When Cu3Au-type Pt₃Sc is calculated with revPBE, the net magnetic moment is 0.00 μB/formula unit.
When Cl₄CrRb₂ (Cmce, #64) is calculated with r2SCAN+U (remark: the magnetic order is undecided), the total spin moment per formula unit is 4.00 μB.
We ran LDA on CCo₂FeGa (P4/mmm, #123) (remark: another spin order may be lower) and found that its total spin moment per formula unit is 0.82 μB.
We ran r2SCAN+rVV10 on MnPa₂S₆Tl₂ (C2/m, #12) and found that its M_tot per f.u. is 3.00 μB.